DFT results

Calculations on tetragonal ZrAuAg2 [I4/mmm] with optB88-vdW yield a conventional cell volume (8 atoms) of 148.1 Å³ and a volume per atom of 18.51 Å³.
Calculations on tetragonal RuCu3Al5 [I-4m2] with r²SCAN yield a conventional cell volume (18 atoms) of 277.7 Å³ and a volume per atom of 15.43 Å³.
With PET-MAD-S 1.6 (machine-learned potential), we obtain for tetragonal NaMgAs [P4/nmm] a conventional cell volume (6 atoms) of 136.4 Å³.
Calculations on rhombohedral Fe3Ga5O12 [R3] with r²SCAN yield a conventional cell volume (hexagonal axes) of 588.6 Å³ and a number of formula units Z of 3.
Calculations on AlBN2 [P3m1] with PET-OMAD-S (machine-learned potential) yield a conventional cell volume (4 atoms) of 32.87 Å³.
With rev-vdW-DF2, we obtain for trigonal Ca2Sn2S3I2 [P-3m1] a conventional cell volume of 259.2 Å³ and a number of atoms in the cell of 9.
Calculations on orthorhombic Cd2Zn2S3Se [Pmm2] with AM05 yield a conventional cell volume of 183.2 Å³, a number of formula units Z of 1 and a volume per atom of 22.90 Å³.
With r²SCAN, we obtain for tetragonal Sc4Co3Ga [P4/mmm] a conventional cell volume of 131.4 Å³ and a number of atoms in the cell of 8.